DFT results

crystal	symmetry	case	functional	remark	result
Al5Co2Ho3	P4/mbm, tetragonal	-	r2SCAN	-	E_f -0.51 eV atom⁻¹
CaN4Th3	Pm-3m, cubic	-	r2SCAN+rVV10, at 300 K with vibrations	-	equilibrium volume at room temperature (r2SCAN + phonons) 16.81 Å³ per atom
Cu2Sb-type manganese aluminum germanide	-	-	PBEsol+DMFT at 600 K with a fixed double counting	-	relative DMFT spectral weight of the magnetic ions at the poorer gap edge (taken as 0 for no gap or a gap set by a wide band) 0.00 %; DMFT average long-lived local moment per Mn atom 2.15 μ_B
Sb3Sr2	P21/c, monoclinic	-	r2SCAN+rVV10	-	stiffness matrix element C46 -0.1 GPa
Au3Ni4O12Y	Im-3, cubic	-	r2SCAN+U	-	crystal density 9.01 g/cm^3
AsLuO8VY	I-4m2, tetragonal	-	LDA+U	-	direction-averaged optical dielectric constant 4.046; orientationally averaged refractive index in the long-wavelength limit 2.011; birefringence n∥ − n⊥ relative to the optic axis 0.181
K2CaSi2O5(CO3)	P6322	at 300 K	r2SCAN	-	median speed of heat-carrying phonons 2.9 km s⁻¹
CeO8Th3	Pm-3m, cubic	-	r2SCAN	-	calculated direct gap Eg^dir 2.19 eV
Mg2N8Si5	Cc, monoclinic	-	diffusion Monte Carlo on cohesion (with LDA's fixed nodes, against r2SCAN)	-	DMC correction to the cohesive energy 0.01 eV atom⁻¹
NiRh2S4	Fd-3m, cubic	(111) slab, terminated by a half layer of Rh over Ni	r2SCAN	-	work function φ 5.00 eV
AgInPdSr	R3m, rhombohedral	-	r2SCAN	-	Sr 4d partial density of states at the Fermi level per eV per Sr atom 0.34; Pd 4d partial density of states at the Fermi level per eV per Pd atom 0.21; Ag 4d partial density of states at the Fermi level per eV per Ag atom 0.049; In 5s partial density of states at the Fermi level per eV per In atom 0.048; In 5p partial density of states at the Fermi level per eV per In atom 0.88
V4ZnAl	P4/mmm	-	r2SCAN	-	V 3d partial density of states at the Fermi level per eV per V atom 0.71; Zn 3d partial density of states at the Fermi level per eV per Zn atom 0.019; Al 3p partial density of states at the Fermi level per eV per Al atom 0.079
HfMoV4	F-43m, cubic	-	WC	-	V/N 14.9 Å³ per atom
NbRu5Si2Y2	P4/mbm, tetragonal	-	r2SCAN	-	plasma frequency ωp 2.66 eV; root-mean-square Fermi velocity 3.86 ×10⁵ m/s; product of resistivity and mean free path 29.0 ×10⁻¹⁶ Ω m²; smallest intraband plasma frequency 2.30 eV; plasma frequency along the direction where it is highest 3.27 eV; product of resistivity and electron mean free path along the most favourable axis 18.2 ×10⁻¹⁶ Ω m²
Sc4Co2RuGa	R-3m	-	r2SCAN	-	minimum scandium–ruthenium bond distance d_min 2.69 Å; minimum scandium–cobalt bond distance d_min 2.74 Å; minimum scandium–gallium bond distance d_min 2.83 Å
Fe7Co	Im-3m	-	r2SCAN	-	magnetic moment per atom 2.53 μB per atom
RBBF	R-3c, rhombohedral	neutral V_F, fluorine chemical potential at its upper limit	r2SCAN	-	unrelaxed formation energy E_f 7.02 eV; Δμ_tot 1 μ_B
Mn2ZrSe4	P4122	-	r2SCAN	-	V/N 24.2 Å³ per atom
Ag3AuIn3O8	P-1, triclinic	-	r2SCAN	-	G 24.6 GPa; E 68.1 GPa; lateral contraction ratio ν 0.38; crystal density 7.05 g/cm^3; hydrostatic bulk modulus 87.3 GPa; AU 11
wurtzite BeTe	P63mc	-	MPB, on r2SCAN with the gap of HSE06	-	min. wavelength for anomalous dispersion (negative β2) in a waveguide 603 nm
C11H7NO6	P-1, triclinic	-	r2SCAN+rVV10	-	occupation n_2p per C atom 2.6; occupied C 2p band centre relative to the VBM -5.19 eV; occupation n_1s per H atom 0.7; occupied H 1s band centre relative to the VBM -5.40 eV; occupation n_2p per O atom 4.4; occupied O 2p band centre relative to the VBM -3.78 eV
Cu2FeIrO4	P-3m1, trigonal	-	r2SCAN+U	-	main component Vzz of the EFG tensor at Cu -7.86 ×10²¹ V/m²; Cu quadrupolar asymmetry parameter ηQ 0.01; modulus of the copper nuclear quadrupole coupling e²Qq/h 41.8 MHz; frequency of the uppermost Cu NQR line 20.9 MHz; main component Vzz of the EFG tensor at Fe 4.46 ×10²¹ V/m²; Fe quadrupolar asymmetry parameter ηQ 0.00
Na2O7Se2	P-1, triclinic	at a temperature of 300 K	r2SCAN	-	CV/V 2.23 MJ/(m³ K)
Bi2MgMnO6	R3	-	r2SCAN+U	-	stiffness matrix element C11 234 GPa; stiffness matrix element C12 111 GPa; stiffness matrix element C13 50.9 GPa; stiffness matrix element C33 169 GPa; stiffness matrix element C44 56.7 GPa; stiffness matrix element C14 12.3 GPa
AuCuPtSc	I-4m2, tetragonal	-	r2SCAN	-	V/N 15.8 Å³ per atom
AlMoO4	Cmmm, orthorhombic	at a temperature of 300 K	r2SCAN+U	-	median phonon mean free path for heat conduction 32 nm; median speed of heat-carrying phonons 4.5 km s⁻¹; median lifetime of heat-carrying phonons 5.9 ps
Zn3Pb5Se4Te4	Cm	on the lattice of Zn3Hg5Se4Te4	PBEsol	-	median optical transition energy E_med 2.185 eV
C5H8O3S2	P21/c, monoclinic	-	r2SCAN+rVV10	-	density-of-states mass of conduction electrons 3.3 mₑ; electron effective density of states (Nc) at room temperature 1.5e+20 per cm³; energy separation between the two lowest conduction bands 0.00 eV; hole effective mass 4.0 mₑ; effective hole mass for density of states calculations 10 mₑ; VB effective density of states at room temperature 8.5e+20 per cm³
BaPdPtSn2	P4/nmm, tetragonal	(001) slab, terminated by a half layer of Ba over Pt	r2SCAN	-	work function φ 1.95 eV
GaRh2Zn	P4/mmm, tetragonal	-	r2SCAN	-	average interband dielectric loss factor ε″ over the 800–2500 nm band 14
CaMg2N2(0001)/cubic HfO2(111) heterojunction	-	-	r2SCAN+rVV10 with HSE06 band edges	-	valence band offset ΔEv (positive if lower in HfO2) 3.00 eV; conduction band offset ΔEc (positive if lower in HfO2) 0.871 eV
Sm3BeCrS7	P63	-	r2SCAN	4f levels left out; 4f moments left out	band-gap shift per unit pressure -45.8 meV/GPa; calculated bandgap volume deformation potential αV 2.86 eV; calculated V(∂Eg^dir/∂V) 2.92 eV; logarithmic derivative of the magnetic moment with respect to volume 0.19; hydrostatic bulk modulus 62.5 GPa